Calculated properties

Crystal, Symmetry, Functional, Remark, Result
trigonal titanium tantalum aluminum carbide (Ti3TaAl2C2), P3m1, OFR2, -, volume of the conventional unit cell (Z = 1) 110.4 Å³
trigonal Al5InP2As4, P3m1, PET-OMAD-S (machine-learned potential), -, volume of the conventional unit cell 274.2 Å³; number of atoms in the cell 12; volume per atom 22.85 Å³
monoclinic lithium calcium plutonium oxide (LiCaPuO5), C2/c, r2SCAN+U, -, volume of the conventional unit cell (32 atoms) 441.9 Å³; volume per atom 13.81 Å³
tetragonal barium strontium lanthanum oxide (Ba23Sr8LaO32), P4/mmm, r2SCAN0, -, volume of the conventional unit cell (64 atoms) 1276 Å³; volume per atom 19.93 Å³
tetragonal scandium rhodium nickel carbide (ScRh2NiC), P4/mmm, r²SCAN, -, volume of the conventional unit cell 64.28 Å³; number of formula units Z 1; volume per atom 12.86 Å³
TiRuSi, P-62m, PET-MAD-S 1.6 (machine-learned potential), -, volume of the conventional unit cell 127.6 Å³; number of atoms in the cell 9; volume per atom 14.18 Å³
Li2CeNpSe4, P2/m, r²SCAN, -, volume of the conventional unit cell 201.0 Å³; number of atoms in the cell 8; volume per atom 25.12 Å³
cubic Mn, Fm-3m, r²SCAN, doubtful, volume of the conventional unit cell (4 atoms) 41.64 Å³; volume per atom 10.41 Å³